Calculated properties

RPBE run on KNaH2O2 in Pm, #6 finished: conventional cell volume = 98.41 Å³, number of formula units Z = 1
DFT (PBEsol) run on BeZnPb2As4 in C2, #5 finished: conventional cell volume (Z = 2) = 394.1 Å³, volume per atom = 24.63 Å³